Crystal; Theory; Formation energy [eV/atom]; experiment
titanium mononitride (TiN); SevenNet-0 (machine-learned potential); -1.80; formation enthalpy -80.5 kcal/mol (face-centred cubic)